First-principles data

formula, space group, system, functional, result
PuP2IO8, "C2/m, no. 12", -, r2SCAN+U, ΔEf -2.33 eV per atom
Gd2Ge2O7, "P1, no. 1", -, DFT-HSE06, computed minimum vertical gap between the valence and conduction bands 5.64 eV
Sr6PbO8, Fm-3m, -, DFT-r2SCAN, mean atomic volume 17.7 Å^3/atom
CoRuGa, P63/mmc, (0001) surface, DFT-r2SCAN, γ_surf 1.24 J m-2